Computed values

compound & space group & theory & volume [Å³/atom] \\
\hline
Mg1 Si1 Sr1 & P6$_3$/mmc & DFT-r2SCAN & 26.8 \\